{"formula": "BaCu3InS4", "sg": "Ama2", "case": "In vacancy defect", "xc": "r²SCAN with HSE06 band edges", "no. of unpaired electrons for defect charge -2": 1, "no. of unpaired electrons for defect charge -3": 0.00}
{"formula": "C16H15ClN2O6", "sg": "P-1", "xc": "r²SCAN+rVV10 shifted to the HSE06 gap", "long-wavelength index of refraction": 1.79, "ion-clamped dielectric constant": 3.21, "optical constant n at 589 nm": 1.85, "long-wavelength birefringence": 0.439, "Δn at 589 nm": 0.499, "direct absorption onset at α = 1 μm⁻¹ [eV]": 3.24}
{"formula": "P213 PtAl(100) on P2/c ZnWO4(010)", "xc": "r²SCAN+rVV10", "shortest interatomic distance across the interface [Å]": 1.86, "interfacial dipole [eV]": 0.32}
{"formula": "Cr2AlB", "sg": "P63/mmc", "xc": "DFT-PBEsol", "lowest ω_opt(Γ) (< 0 if imaginary) [cm-1]": 114.6}
{"formula": "CuIn2AsTe2", "sg": "Imm2", "xc": "r²SCAN+rVV10", "total magnetic moment per atom [Bohr magnetons per atom]": 0.00}
{"formula": "silver metasilicate", "sg": "P21/c", "xc": "DFT-r2SCAN", "bulk elastic modulus [GPa]": 50}
{"formula": "NiAlCl6", "sg": "C2/m", "case": "biaxially strained by +3% in the (100) plane", "xc": "rev-vdW-DF2", "average volume per atom [Å³ per atom]": 22.3}
{"formula": "(100) Mg3Hf2TiN6 surface", "sg": "C2/m", "case": "slab thickness = 19.8 Å", "xc": "DFT-PBEsol", "conduction band minimum below the vacuum level [eV]": 3.17}
{"formula": "Cd2SeS", "sg": "P3m1", "xc": "HSE06 + SOC", "intrinsic a-axis thermopower at 900 K [uV/K]": -584, "thermopower S (undoped, c direction, 900 K) [uV/K]": -874}
{"formula": "amorphous Zr43Hf37Mg20 oxynitride with 7% N", "xc": "r²SCAN+rVV10", "remark": "a learned potential made the glass", "mass density [g/cm³]": 6.753, "modulus of elasticity [GPa]": 148.785, "average cation coordination number": 6.019, "average bond distance [Å]": 2.105, "formation energy E_f [eV per atom]": -3.424}
{"formula": "Rb3NaU2Se6", "sg": "C2/m", "xc": "r²SCAN+rVV10", "first-neighbor distance r(U–Se) [Å]": 2.85, "first-neighbor distance r(Na–Se) [Å]": 3.04, "first-neighbor distance r(Rb–Se) [Å]": 3.32}
{"formula": "(10-11) Ti2Se3 surface", "sg": "R-3c", "case": "slab thickness = 10.3 Å", "xc": "SCAN+rVV10", "conduction band minimum below the vacuum level [eV]": 5.05}